First-principles data

Cs3TaS4 (space group I-43m)
functional: HSE06
theoretical minimum direct energy gap: 3.678 eV

InAl4P2Sb3 (space group R3m, no. 160), at 4 GPa
functional: HISS+SOC
theoretical minimum direct energy gap: 1.205 eV

Cd2HgZnS4 (space group Cm, no. 8)
functional: HSE06
theoretical minimum direct energy gap: 1.717 eV

SrSb4O6Br2 (space group I4/mmm, no. 139)
functional: HSE06+D3(BJ)
theoretical minimum direct energy gap: 1.669 eV
hole effective mass mh* harmonically averaged over directions: 0.964 m₀

Cu2CoAlO4 (space group P-3m1, no. 164)
functional: LAK
theoretical minimum direct energy gap: 2.071 eV

Ca4LaB3O10 (space group Cm, no. 8), at 10 GPa
functional: RS-DDH
theoretical minimum direct energy gap: 7.861 eV

InAl3Sb2P2 (space group P3m1)
functional: LDA (VWN)
remark: doubtful: the gap is so narrow that the bands may be crossed or inverted
theoretical minimum direct energy gap: 0.077 eV

HfSn4S4Se6 (space group P3m1, no. 156), under biaxial strain of +2% in the (0001) plane
functional: GW (G₀W₀@PBE)
theoretical minimum direct energy gap: 1.613 eV
median optical excitation energy: 5.187 eV

NaRhTe2 (space group R3m, no. 160)
functional: HSE06
theoretical minimum direct energy gap: 1.190 eV

C4H10 (space group P21/c, no. 14), at 4 GPa
functional: HSE06+D3
theoretical minimum direct energy gap: 9.188 eV

Li2CdSiTe4 (space group I-42m)
functional: B3LYP
theoretical minimum direct energy gap: 2.439 eV

Y3TaO7 (space group Cmcm, no. 63), [001], [100] shear strain component = +4.5%
functional: rSCAN
theoretical minimum direct energy gap: 4.141 eV